First-principles data

- Cr(110) on La2O3(0001) (A-type sesquioxide structure): r2SCAN+rVV10 spacing 1.39 Å
- AgMg(110) on Sr-ended SrHfO3(101) (orthorhombic perovskite structure): r2SCAN+rVV10 spacing 2.79 Å